Simulation summary

TaTiC (Cm), on the lattice of TaVC | PBEsol+DMFT | γ 4.734 mJ/(mol K²)
Au$_2$NiSc$_4$Zn (R$\bar{3}$m, no. 166) | r2SCAN | energy above the convex hull 32 meV/atom | cohesive energy 4.27 eV/atom | density of states at the Fermi level 0.58 per eV per atom | γ$_{bare}$ 10.96 mJ/(mol K²) | ρ 7.93 g cm⁻³ | spin-orbit-corrected formation energy per atom -0.658 eV/atom
Hf$_3$RuZn$_2$ (P4/mmm, no. 123) | r2SCAN | energy above the convex hull 23 meV/atom | cohesive energy 5.15 eV/atom | density of states at the Fermi level 0.22 per eV per atom | γ$_{bare}$ 3.06 mJ/(mol K²) | ρ 12.21 g cm⁻³ | spin-orbit-corrected formation energy per atom -0.433 eV/atom
FeNb2S6 (Cm), Cm order with 56% unlike pairs | PBEsol+DMFT | γ 16.065 mJ/(mol K²)
AgInSn (Ima2, no. 46) | r2SCAN | energy above the convex hull 89 meV/atom | cohesive energy 2.79 eV/atom | density of states at the Fermi level 0.40 per eV per atom | γ$_{bare}$ 2.82 mJ/(mol K²) | ρ 8.24 g cm⁻³ | spin-orbit-corrected formation energy per atom 0.050 eV/atom
Ni$_7$PdSi$_8$ (P$\bar{1}$, no. 2) | r2SCAN | energy above the convex hull 21 meV/atom | cohesive energy 5.09 eV/atom | density of states at the Fermi level 0.27 per eV per atom | γ$_{bare}$ 10.1 mJ/(mol K²) | ρ 6.27 g cm⁻³
MoNbSeTe$_3$ (P3m1, no. 156), (0001) plane strained biaxially by +3%, remaining dimensions unchanged | PBEsol+DMFT | γ 11.694 mJ/(mol K²)
CaIn$_2$Pd, film, in (001) orientation,, approximately 8 Å thick | PBEsol+DMFT | γ 5.888 mJ/(mol K²)
A15 IrMo$_3$ | PBEsol+DMFT | γ 12.664 mJ/(mol K²)
Co$_5$GeMn$_6$ (Cmmm, no. 65) | r2SCAN | energy above the convex hull 43 meV/atom | cohesive energy 4.10 eV/atom | density of states at the Fermi level 0.56 per eV per atom | γ$_{bare}$ 15.8 mJ/(mol K²) | ρ 7.96 g cm⁻³
Co$_9$PdV$_2$ (P4/mmm, no. 123) | r2SCAN | energy above the convex hull 109 meV/atom | cohesive energy 4.63 eV/atom | density of states at the Fermi level 0.88 per eV per atom | γ$_{bare}$ 24.7 mJ/(mol K²) | ρ 8.98 g cm⁻³
BiP$_2$Se$_3$Y$_6$ (C2/m, no. 12) | r2SCAN+rVV10 | energy above the convex hull 41 meV/atom | cohesive energy 5.53 eV/atom | density of states at the Fermi level 0.32 per eV per atom | γ$_{bare}$ 9.0 mJ/(mol K²) | ρ 5.84 g cm⁻³ | spin-orbit-corrected formation energy per atom -1.872 eV/atom
Co$_9$Ta$_2$Ti (P$\bar{3}$m1, no. 164) | a learned potential, harmonic, on a structure that the potential relaxed and DFT didn't | upper-to-lower edge frequency ratio of the lowest phonon band gap (machine-learning potential, 1 if no gap) 1 | zero-point energy from a machine-learned potential 37.5 meV/atom | vibrational contribution to the entropy at T = 298 K (ML potential) 336 J/(mol K)
NiRh$_4$V$_4$ (I4/mmm, no. 139) | r2SCAN | energy above the convex hull 84 meV/atom | cohesive energy 5.34 eV/atom | density of states at the Fermi level 1.00 per eV per atom | γ$_{bare}$ 21.24 mJ/(mol K²) | ρ 9.44 g cm⁻³
Bi$_2$O$_5$Ru (Immm, no. 71) | PET-OMat, harmonic, at constant volume, on a structure that the potential relaxed and DFT didn't | harmonic heat capacity at 298 K by a learned potential 162.4 J/(mol K)
Ag$_2$CdGeSe$_2$Te$_2$ (C2, no. 5) | r2SCAN+rVV10 | phonon entropy S$_{ph}$(50 K) 83.2 J/(mol K) | phonon entropy S$_{ph}$(100 K) 170.4 J/(mol K) | phonon entropy S$_{ph}$(200 K) 289.6 J/(mol K) | phonon entropy S$_{ph}$(298 K) 364.8 J/(mol K) | phonon entropy S$_{ph}$(600 K) 501.6 J/(mol K) | phonon entropy S$_{ph}$(1000 K) 603.2 J/(mol K)
FeSe$_4$Ta$_2$ (C2/m, no. 12) | r2SCAN | energy above the convex hull 81 meV/atom | cohesive energy 5.12 eV/atom | density of states at the Fermi level 0.27 per eV per atom | γ$_{bare}$ 4.41 mJ/(mol K²) | ρ 8.87 g cm⁻³ | spin-orbit-corrected formation energy per atom -0.728 eV/atom
nickel disulphide (NiS2) (P6$_3$mc, no. 186) | PBEsol+DMFT | γ 3.099 mJ/(mol K²)
Cu$_2$I$_6$Np (C2/m, no. 12) | r2SCAN+U+rVV10 | density of states at the Fermi level 0.47 per eV per atom | γ$_{bare}$ 9.99 mJ/(mol K²) | ρ 5.55 g cm⁻³ | spin-orbit-corrected formation energy per atom -0.722 eV/atom
HfO$_5$Te (C2/c, no. 15) | r2SCAN | C$_V$ at 50 K 17.5 J/(mol K) | C$_V$ at 100 K 51.8 J/(mol K) | C$_V$ at 200 K 100.8 J/(mol K) | C$_V$ at 298 K 127.4 J/(mol K) | C$_V$ at 600 K 158.9 J/(mol K) | C$_V$ at 1000 K 168.7 J/(mol K)
FeNi$_4$ (I4/m, no. 87) | r2SCAN | energy above the convex hull 44 meV/atom | cohesive energy 4.72 eV/atom | density of states at the Fermi level 1.01 per eV per atom | γ$_{bare}$ 11.85 mJ/(mol K²) | ρ 8.95 g cm⁻³; vs experiment: Fe0.2Ni0.8 (alloy, fcc, Fm-3m): density 8.65 g/cm³ (298 K)
Ce$_4$NiOS$_6$ (P6$_3$mc, no. 186) | r2SCAN | energy above the convex hull 30 meV/atom | cohesive energy 5.71 eV/atom | density of states at the Fermi level 0.44 per eV per atom | γ$_{bare}$ 12.4 mJ/(mol K²) | ρ 5.49 g cm⁻³
CeCuPb (P6$_3$/mmc, no. 194) | r2SCAN | energy above the convex hull 45 meV/atom | cohesive energy 4.01 eV/atom | density of states at the Fermi level 0.13 per eV per atom | γ$_{bare}$ 0.90 mJ/(mol K²) | ρ 9.02 g cm⁻³ | spin-orbit-corrected formation energy per atom -0.467 eV/atom
Cu$_2$Si$_2$Sr (Fmmm, no. 69) | PET-OMAD-S (machine-learned potential) | mean linear thermal expansivity at room temperature 14.87 ×10⁻⁶ K⁻¹ | macroscopic Grüneisen parameter at room temperature 1.692 | isobaric heat capacity at room temperature 117.30 J/(mol K) | entropy at 298.15 K 150.65 J/(mol K)
AgCu$_2$SbTe$_4$ (I$\bar{4}$2m, no. 121) | r2SCAN+rVV10 | energy above the convex hull 43 meV/atom | cohesive energy 3.08 eV/atom | density of states at the Fermi level 0.12 per eV per atom | γ$_{bare}$ 2.32 mJ/(mol K²) | ρ 6.20 g cm⁻³ | spin-orbit-corrected formation energy per atom -0.046 eV/atom
BaSr3O4 (Cmmm) | r2SCAN | C$_V$ at 50 K 45.6 J/(mol K) | C$_V$ at 100 K 108.8 J/(mol K) | C$_V$ at 200 K 164.0 J/(mol K) | C$_V$ at 298 K 181.6 J/(mol K) | C$_V$ at 600 K 194.4 J/(mol K) | C$_V$ at 1000 K 197.6 J/(mol K)
Ca6MgZn (I4/mmm) | r2SCAN | energy above the convex hull 36 meV/atom | cohesive energy 2.01 eV/atom | density of states at the Fermi level 0.94 per eV per atom | γ$_{bare}$ 17.76 mJ/(mol K²) | ρ 1.94 g cm⁻³
HfZrNb2Sn2 (I4mm), (100) surface, 4.0 Å film | PBEsol+DMFT | γ 19.980 mJ/(mol K²)
CCoY (P4$_2$/mmc, no. 131) | r2SCAN, quasi-harmonic to first order, at constant pressure, with the electrons' part, if any | r2SCAN-calculated heat capacity Cp at room temperature 61.5 J/(mol K)
crystalline Ni$_{13}$In$_9$ | r2SCAN | relative volume change upon formation from the pure elements -14.6 % | formation energy (E$_{form}$) -268 kJ/mol | signed distance to the convex hull of competing phases (negative if stable) 119 kJ/mol | modulus of elasticity in tension 142 GPa | modulus of hydrostatic compression 141 GPa | shear modulus 53 GPa
amorphous germanium-tellurium-selenium (26 at.% Ge, 18 at.% Te and 56 at.% Se) | r2SCAN+rVV10 (remark: a learned potential made the glass) | phonon entropy S$_{ph}$ (T = 300 K) 5.06 k_B per atom | zero-point vibrational energy 26.3 meV/atom
amorphous Mo72Ni28 | r2SCAN (remark: a learned potential made the glass) | density of states at the Fermi level 0.88 per eV per atom | γ$_{bare}$ 2.5 ×10⁻⁴ k_B/K per atom